Calculated properties

Within r²SCAN, Nb4AlSnC2 (P-6m2) is found to have a volume of the conventional unit cell (8 atoms) of 121.7 Å³. Mg4SnB2 (No. 8) was studied in r²SCAN, where its unit cell volume (Z = 16) equals 1869 Å³. Within r²SCAN, NiS (No. 176) is found to have a unit cell volume of 218.2 Å³, a number of formula units Z of 6 and a volume per atom of 18.18 Å³. InGa4As2P3 (No. 160) was studied in GFN1-xTB (tight binding), where its unit-cell volume (hexagonal axes) equals 700.6 Å³ and its number of formula units Z equals 3. MgO (No. 216) was studied in r2SCAN+D4, where its unit cell volume (Z = 4) equals 94.04 Å³. Within r²SCAN, Zr5Ge2Si2 (Cmce) is found to have a unit cell volume of 693.7 Å³ and a number of atoms in the cell of 36. Within rev-vdW-DF2, As2Te3 (No. 161) is found to have a unit cell volume (hexagonal axes) of 986.7 Å³ and a number of formula units Z of 6. FeB-type TiB was studied in PET-OMat (a learned potential that was trained on PBE), at its own relaxed structure and not DFT's, where its volume of the conventional unit cell equals 85.44 Å³ and its number of formula units Z equals 4. fluorite-type CoF2 was studied in r2SCAN+U, where its unit cell volume (12 atoms) equals 123.6 Å³. Within PET-OMat-S (machine-learned potential), 1:2 ordered perovskite Ba3CoNb2O9 is found to have a unit cell volume (Z = 1) of 213.6 Å³ and a volume per atom of 14.24 Å³. Mn(CO3)(SO4) (No. 11) was studied in r2SCAN+U+rVV10, where its cell volume (20 atoms) equals 236.0 Å³ and its volume per atom equals 11.80 Å³. Within SevenNet-0 (machine-learned potential), Ge4Si3 (R3m) is found to have a unit cell volume (hexagonal axes, Z = 6) of 928.6 Å³ and a volume per atom of 22.11 Å³. Sc5Si2 (C2/m) was studied in r²SCAN, where its unit-cell volume (Z = 2) equals 303.0 Å³. Within GGA-PBEsol, AlB2 (No. 191) is found to have a unit cell volume of 25.40 Å³ and a number of atoms in the cell of 3. GdNiAl4 (No. 63) was studied in r²SCAN, where its volume of the unit cell equals 412.6 Å³ and its number of atoms in the cell equals 24. Ti3Mo2Tc2 (No. 63) was studied in r²SCAN, where its unit cell volume (Z = 4) equals 424.5 Å³. MgCdZn2Se4 (No. 111) was studied in r²SCAN, where its conventional cell volume equals 200.4 Å³ and its number of formula units Z equals 1. Within HSE, Ca2CuAuZn4Sn2 (No. 38) is found to have a volume of the unit cell of 424.7 Å³, a number of atoms in the cell of 20 and a volume per atom of 21.24 Å³. Within r²SCAN, AuMg4 (I4/mmm) is found to have a conventional cell volume of 202.1 Å³, a number of atoms in the cell of 10 and a volume per atom of 20.21 Å³. Ca3BN3 (No. 123) was studied in GGA-PBEsol, where its volume of the unit cell equals 99.92 Å³, its number of atoms in the cell equals 7 and its volume per atom equals 14.27 Å³. Hg2TeS (I-42d) was studied in r²SCAN, where its cell volume V equals 489.3 Å³ and its number of formula units Z equals 4. Within SCAN, BAl4As4Sb (No. 119) is found to have a conventional cell volume (20 atoms) of 441.4 Å³. SC16 GaAs (No. 205) was studied in revPBE, where its volume of the conventional unit cell equals 366.3 Å³, its number of atoms in the cell equals 16 and its volume per atom equals 22.89 Å³. Within GGA-PBE, CoAuSi2 (Pmc21) is found to have a unit cell volume of 115.0 Å³ and a number of formula units Z of 2.